Simulation summary

r2SCAN+rVV10 predicts that Na2BiInI6 (space group R3, #146) has a principal component of the electric field gradient at the bismuth site of 1.37 ×10²¹ V/m², a (V_xx − V_yy)/V_zz at the Bi site of 0.00, a Bi quadrupolar coupling constant C_Q (absolute value) of 14.0 MHz, a highest-frequency Bi NQR line of 2.33 MHz, a principal component of the electric field gradient at the indium site of 0.48 ×10²¹ V/m² and a (V_xx − V_yy)/V_zz at the In site of 0.00.